Simulation summary

At the r2SCAN level, Cu8GeZn2 (C2/m, #12) shows an energy above hull (E_hull) of 16 meV/atom, a cohesive energy per atom of 3.49 eV per atom, a Fermi-level density of states of 0.26 per eV per atom, a bare Sommerfeld coefficient of 6.8 mJ/(mol K²) and a mass per unit volume of 8.87 g/cm³.

According to r2SCAN, AsBaCuF (P4/nmm, #129) has an energy above hull (E_hull) of 11 meV/atom, a cohesive energy per atom of 4.37 eV per atom, a Fermi-level density of states of 0.34 per eV per atom, a bare Sommerfeld coefficient of 3.24 mJ/(mol K²) and a mass per unit volume of 5.99 g/cm³.